First-principles data

tetragonal MoZrBa2O6 [#139] was studied in HSE06, where its largest spin moment on one atom equals 1.609 μB.
orthorhombic Ni7UO16B4 [#58] was studied in r2SCAN+U, where its electrons per atom (filled shells, B 2p) equals 1.0, its band centre from the valence band top (filled shells, B 2p) equals -5.63 eV, its electrons per atom (filled shells, O 2p) equals 5.0 and its band centre from the valence band top (filled shells, O 2p) equals -3.82 eV.
monoclinic Fe4Hf3As4 [#6] was studied in r2SCAN, where its volume equals 16.5 Å³ per atom.
Within r2SCAN+D4, cubic InCdBa2 [#225] is found to have a volume of 37.9 Å³ per atom.
Within r2SCAN with spin–orbit coupling, holes in 2H-MoSeS [P63mc] (remark: The undoped crystal's own electrons and holes change the coefficient by 10 μV/K or more up to 10¹⁸ per cm³ at 900 K, and the second set's often at heavier doping and lower temperature too. Those values hang on the gap, and on giving electrons and holes the same relaxation time. r2SCAN usually makes a gap too narrow. HSE06 gives these bands a gap of 1.35 eV) is found to have a Seebeck coefficient at 900 K (doping 1e+18 per cm³) of 338 μV/K, a Seebeck coefficient at 900 K (doping 1e+19 per cm³) of 413 μV/K, a Seebeck coefficient at 900 K (doping 1e+20 per cm³) of 227 μV/K and a Seebeck coefficient at 900 K (doping 1e+21 per cm³) of 87 μV/K.
Sr2MnO4 [I4/mmm] (at 300 K) was studied in r2SCAN+U, where its lattice thermal conductivity equals 10 W/(m K), its isotopically pure lattice thermal conductivity equals 11 W/(m K), its lattice thermal conductivity in 100 nm grains equals 6.7 W/(m K), its lattice thermal diffusivity equals 4.0 mm²/s, its isochoric heat capacity equals 2.62 MJ/(m³ K) and its heat capacity weighted anharmonic linewidth percent of frequency equals 1.8.
triclinic SnK4SiSe6 [#1] was studied in r2SCAN+rVV10, where its calculated least direct gap equals 2.28 eV and its calculated band gap with spin-orbit coupling equals 2.24 eV.
Within r2SCAN, tetragonal InSrBa2 [#123] is found to have a quadrupole coupling size (Sr) of 15.0 MHz, a highest NQR line (Sr) of 2.49 MHz, a field gradient Vzz (In) of -3.37 ×10²¹ V/m², a field gradient's asymmetry (In) of 0.00, a quadrupole coupling size (In) of 62.9 MHz and a highest NQR line (In) of 10.5 MHz.
BaBiSbO6 [P-31c] was studied in r2SCAN, where its mean phonon frequency (Ba) equals 89 cm-1, its mean phonon frequency (Bi) equals 157 cm-1, its mean phonon frequency (Sb) equals 228 cm-1 and its mean phonon frequency (O) equals 424 cm-1.
Within HSE06 with spin–orbit coupling, hole transport in monoclinic Cd2HgS3 [#9] is found to have a Seebeck coefficient at 300 K (doping 1e+18 per cm³) of 583 μV/K, a Seebeck coefficient at 300 K (doping 1e+19 per cm³) of 386 μV/K, a Seebeck coefficient at 300 K (doping 1e+20 per cm³) of 197 μV/K and a Seebeck coefficient at 300 K (doping 1e+21 per cm³) of 59 μV/K.
trigonal MnCdS2 [#156] (temperature: 300) was studied in r2SCAN (remark: without scattering by spins), where its lattice thermal conductivity in its best direction at 300 K by the Boltzmann equation in r2SCAN equals 9.53 W/(m K), its mean lattice thermal conductivity with one isotope of each element at 300 K by the Boltzmann equation in r2SCAN equals 8.54 W/(m K), its lattice thermal conductivity along a at 300 K by the Boltzmann equation in r2SCAN equals 9.53 W/(m K), its lattice thermal conductivity along b at 300 K by the Boltzmann equation in r2SCAN equals 9.53 W/(m K) and its lattice thermal conductivity along c at 300 K by the Boltzmann equation in r2SCAN equals 5.99 W/(m K).
tetragonal PdMn4Hf5 [#123] was studied in r2SCAN, where its nearest neighbours (Hf–Mn) equals 2.69 Å and its nearest neighbours (Hf–Pd) equals 2.86 Å.